Simulation summary

r²SCAN+rVV10 predicts that TaC(100) (Fm-3m)/La2O2Te(101) (I4/mmm) has a minimum distance across the interface d_min of 1.95 Å and an interface dipole of 1.51 eV. PET-OMat-S (machine-learned potential) gives Cd3BeSe4 (space group R3m) an E_form of -0.58 eV/atom. DFT (PBEsol) predicts that hexagonal SrSn5 (space group P6/mmm, no. 191) has a lowest Γ-point phonon frequency excluding acoustic modes (imaginary reported as negative) of 38.84 cm⁻¹. r²SCAN+U shifted to the HSE06 gap gives SrMnGe2O6 (space group C2/c) an absorption threshold for vertical transitions at α = 1 μm⁻¹ of 3.86 eV, a calculated absorption threshold measured from the band-gap energy of 0.91 eV, an absorption threshold for vertical transitions at α = 10 μm⁻¹ of 5.35 eV, a coefficient of direct absorption for 589 nm light of 0.00 per μm and a photovoltaic efficiency limit of a 0.5 μm film from direct optical transitions of 0.9 %. r2SCAN meta-GGA gives tetragonal Ce2CdN2Te2 (space group P4_2/nmc, no. 137) a 5d-projected electron count per Ce site in the occupied bands of 1.8, a centroid of the occupied Ce 5d PDOS (E_VBM = 0) of -3.02 eV, a 4f-projected electron count per Ce site in the occupied bands of 1.0, a centroid of the occupied Ce 4f PDOS (E_VBM = 0) of -1.55 eV, a 4d-projected electron count per Cd site in the occupied bands of 10 and a centroid of the occupied Cd 4d PDOS (E_VBM = 0) of -8.78 eV. r2SCAN meta-GGA gives orthorhombic Y3Mg2RhIr2In (space group Amm2, no. 38) a G of 34.3 GPa, a modulus of elasticity of 92.3 GPa, a transverse contraction ratio of 0.35, a ρ_calc of 8.17 g/cm^3, a bulk modulus B of 101 GPa and a Ranganathan–Ostoja-Starzewski anisotropy index of 0.50. r²SCAN+rVV10 predicts that monoclinic SrAgSbSe3 (space group P2_1/m, no. 11) has an E_form of -0.90 eV/atom. r²SCAN+U with independent particles and r²SCAN+U's gap, at long wavelengths gives monoclinic CuO (space group C2/c, no. 15) (gap: own, wavelength: 589, thickness: 30) a long-wavelength refractive index (IPA) of 2.74 and a zero-frequency birefringence at the independent-particle level of 0.519. Experiment gives CuO (tenorite, C2/c) a refractive index of 2.63 (at 589 nm) and a size of the birefringence of 0.54 (single crystal). DFT-LDA gives orthorhombic Rb2PdO2 (space group Immm, no. 71) a K0 of 70 GPa. r2SCAN meta-GGA gives cubic ZrCo4Ag (space group F-43m, no. 216) a reflectivity (450 nm) of 56 %, a reflectivity (550 nm) of 56 %, a reflectivity (633 nm) of 60 % and a reflectivity (650 nm) of 61 %. r²SCAN+rVV10 gives triclinic Cd3Mo(H2PO3)8·4H2O (space group P1, no. 1) (remark: the magnetic order is undecided) a highest magnetic moment on any atom of 2.23 μB, a saturation magnetization of 0.07 T and an energy gain of the FM state over the most stable alternative spin configuration of 0.0 meV per magnetic atom. Meep, on r²SCAN with the gap of HSE06 predicts that CaB2C6 (space group Fmm2) has a wire-grid extinction ratio (ER) at λ = 248 nm of 8.1 dB and a pass-axis transmittance of the wire grid at 248 nm of 48 %. r²SCAN+rVV10 predicts that triclinic Sr2Te2S5 (space group P-1, no. 2) (remark: has imaginary modes; without LO-TO splitting) has a maximum zone-center phonon frequency (no LO-TO splitting) of 347 cm⁻¹. Boltzmann equation in r²SCAN, with B's mass set to 70 predicts that orthorhombic YCrB4 (space group Pbam, no. 55) (temperature: 198, mass of: B, mass: 70.0) has an average phonon linewidth-to-frequency ratio at 198 K from the r2SCAN Boltzmann transport equation with the mass of one element modified of 0.09 %, a coherence fraction κC/(κP + κC) at 198 K from r2SCAN BTE calculations with one element's mass modified of 0.86 %, a relative weight of four-phonon processes in the scattering of heat-conducting phonons at 198 K after changing the mass of one atomic species (r2SCAN Boltzmann transport) of 0.70 % and a κ-weighted median phonon MFP at 198 K with mass substitution on one element (Boltzmann transport, r2SCAN meta-GGA) of 128.1 nm. r2SCAN meta-GGA gives tetragonal Cs3CdH5 (space group I4/mcm, no. 140) a K0 of 13 GPa. r²SCAN+rVV10, with faces that a learned potential relaxed and DFT didn't predicts that Hg15Se2 (space group P-3m1) has an E_f (5 nm NP, from slabs relaxed by MLIP, not DFT) of 0.081 eV/atom.